{"formula": "monoclinic Tl3SmSb2Se6", "sg": "C2/m, monoclinic", "xc": "r²SCAN+rVV10", "remark": "4f levels left out", "energy above hull [meV/atom]": 6, "density [g/cm³]": 7.14, "formation energy with spin-orbit coupling [eV/atom]": -0.754}
{"formula": "monoclinic ErBiO4", "sg": "C2/c, monoclinic", "xc": "r2SCAN", "remark": "4f levels left out", "energy above hull [meV/atom]": 0.0, "density [g/cm³]": 9.46, "formation energy with spin-orbit coupling [eV/atom]": -2.172}
{"formula": "monoclinic Cu3(OH)2F4", "sg": "P21/c, monoclinic", "xc": "r²SCAN+U", "energy above hull [meV/atom]": 0.0, "density [g/cm³]": 4.53}
{"formula": "BiBO3", "sg": "P2/c", "xc": "r2SCAN", "energy above hull [meV/atom]": 24, "cohesive energy [eV/atom]": 5.36, "density [g/cm³]": 6.86, "formation energy with spin-orbit coupling [eV/atom]": -1.856}
{"formula": "monoclinic Tl3CeSb2Se6", "sg": "C2/m, monoclinic", "xc": "r²SCAN+rVV10", "energy above hull [meV/atom]": 8, "cohesive energy [eV/atom]": 3.54, "density [g/cm³]": 6.97, "formation energy with spin-orbit coupling [eV/atom]": -0.743}
{"formula": "orthorhombic CsLaCuF6", "sg": "Imma, orthorhombic", "xc": "r²SCAN+U", "energy above hull [meV/atom]": 72, "density [g/cm³]": 4.72}
{"formula": "monoclinic AgHI", "sg": "C2/m, monoclinic", "xc": "r²SCAN+rVV10", "energy above hull [meV/atom]": 17, "cohesive energy [eV/atom]": 2.48, "density [g/cm³]": 5.00, "formation energy with spin-orbit coupling [eV/atom]": -0.155}
{"formula": "monoclinic TlSrGeCl5", "sg": "C2/c, monoclinic", "xc": "r²SCAN+rVV10", "energy above hull [meV/atom]": 103, "cohesive energy [eV/atom]": 3.55, "density [g/cm³]": 3.60, "formation energy with spin-orbit coupling [eV/atom]": -1.661}
{"formula": "rhombohedral Na3Ca3IO8", "sg": "R-3m, rhombohedral", "xc": "r2SCAN", "energy above hull [meV/atom]": 61, "cohesive energy [eV/atom]": 4.27, "density [g/cm³]": 3.42, "formation energy with spin-orbit coupling [eV/atom]": -2.037}
{"formula": "triclinic RbAg2ICl6", "sg": "P1, triclinic", "xc": "r²SCAN+rVV10", "energy above hull [meV/atom]": 82, "cohesive energy [eV/atom]": 2.49, "density [g/cm³]": 3.79, "formation energy with spin-orbit coupling [eV/atom]": -0.836}
{"formula": "monoclinic C15H14FNO2", "sg": "C2, monoclinic", "xc": "r²SCAN+rVV10", "energy above hull [meV/atom]": 245, "cohesive energy [eV/atom]": 5.02, "density [g/cm³]": 1.43}
{"formula": "monoclinic RbLu(NH2)4", "sg": "C2/c, monoclinic", "xc": "r2SCAN", "energy above hull [meV/atom]": 0.0, "cohesive energy [eV/atom]": 3.69, "density [g/cm³]": 3.41}
{"formula": "monoclinic K3Y2CrSe6", "sg": "C2/m, monoclinic", "xc": "r²SCAN+rVV10", "energy above hull [meV/atom]": 43, "cohesive energy [eV/atom]": 4.32, "density [g/cm³]": 4.23}
{"formula": "orthorhombic Cs3OsO5", "sg": "Cmcm, orthorhombic", "xc": "r2SCAN", "energy above hull [meV/atom]": 0.0, "cohesive energy [eV/atom]": 4.29, "density [g/cm³]": 5.73, "formation energy with spin-orbit coupling [eV/atom]": -1.589}
{"formula": "tetragonal LiYCl4", "sg": "I41/a, tetragonal", "xc": "r2SCAN", "energy above hull [meV/atom]": 10, "cohesive energy [eV/atom]": 4.25, "density [g/cm³]": 2.92}
{"formula": "monoclinic FePdCl5", "sg": "C2/c, monoclinic", "xc": "r²SCAN+U+rVV10", "energy above hull [meV/atom]": 107, "density [g/cm³]": 3.08}
{"formula": "triclinic C11H12N2O4S", "sg": "P-1, triclinic", "xc": "r²SCAN+rVV10", "energy above hull [meV/atom]": 262, "cohesive energy [eV/atom]": 4.81, "density [g/cm³]": 1.64}
{"formula": "triclinic C26H36Al2Cl6N2", "sg": "P-1, triclinic", "xc": "r²SCAN+rVV10", "energy above hull [meV/atom]": 120, "cohesive energy [eV/atom]": 4.59, "density [g/cm³]": 1.46}
{"formula": "CrTaO4", "sg": "Cmmm", "xc": "r²SCAN+U", "energy above hull [meV/atom]": 24, "density [g/cm³]": 7.57, "formation energy with spin-orbit coupling [eV/atom]": -2.848}
{"formula": "orthorhombic CsKAsP2", "sg": "Fmmm, orthorhombic", "xc": "r²SCAN+rVV10", "energy above hull [meV/atom]": 6, "cohesive energy [eV/atom]": 2.95, "density [g/cm³]": 3.29}
{"formula": "triclinic Li8Fe4O11", "sg": "P1, triclinic", "xc": "r²SCAN+U", "energy above hull [meV/atom]": 31, "density [g/cm³]": 3.58}
{"formula": "monoclinic CoHfCl6", "sg": "C2/c, monoclinic", "xc": "r²SCAN+U+rVV10", "energy above hull [meV/atom]": 0.0, "density [g/cm³]": 3.83, "formation energy with spin-orbit coupling [eV/atom]": -1.701}
{"formula": "PSeCl9", "sg": "Ima2", "xc": "r²SCAN+rVV10", "energy above hull [meV/atom]": 0.0, "cohesive energy [eV/atom]": 2.34, "density [g/cm³]": 2.50}
{"formula": "monoclinic NaSi2BO6", "sg": "C2/c, monoclinic", "xc": "r2SCAN", "energy above hull [meV/atom]": 19, "cohesive energy [eV/atom]": 6.16, "density [g/cm³]": 2.77}